crystal, space group, method, result
tetragonal Cu8Ni4Y, "I4/mmm, #139", DFT-r2SCAN, Y-4d N(EF) per eV per Y atom 0.41; Ni-3d N(EF) per eV per Ni atom 0.75; Cu-3d N(EF) per eV per Cu atom 0.12
tetragonal Ni2ZnZr2, "P4/mbm, #127", DFT-r2SCAN, Zr-4d N(EF) per eV per Zr atom 1.17; Ni-3d N(EF) per eV per Ni atom 0.35; Zn-3d N(EF) per eV per Zn atom 0.019